First-principles data

MoN (molybdenum mononitride) [P31c]; r²SCAN; density of states within about 0.4 eV of the Fermi level 0.364 states/eV per atom
Zn6S2SeTe3 [P3m1]; r2SCAN+D3(BJ); mean electron effective mass 0.16 electron masses
BiAsSe [Pnma]; r2SCAN+rVV10; bulk modulus 35 GPa
Ba$_2$SnI$_6$ [C2/m]; r2SCAN+rVV10; density 4.641 g/cm³; mean distance to the nearest neighbour 3.283 Å; lattice constant a 19.17 Å; lattice constant b 4.891 Å; lattice constant c 8.814 Å; β of the conventional cell 90.14 °
Sr$_2$Au$_{17}$ [R$\bar{3}$m]; r²SCAN; states at the Fermi level per eV per atom of its element (Sr 4d) 0.20; states at the Fermi level per eV per atom of its element (Au 5d) 0.060
NaBa2TcH6 [Fm-3m]; r²SCAN; nearest neighbours (Tc–H) 1.82 Å; nearest neighbours (Na–H) 2.26 Å; nearest neighbours (Ba–H) 2.90 Å
AlZnCe3S7 [P63], for T = 600 K; r²SCAN; median free path (heat carriers) 16 nm; median speed (heat carriers) 2.3 km/s; median lifetime (heat carriers) 5.4 ps
Nb$_2$Pt$_9$Cu [P4/mmm]; r²SCAN; states at Fermi level with spin-orbit coupling 0.44 per eV per atom; cohesive energy with spin-orbit coupling 5.77 eV/atom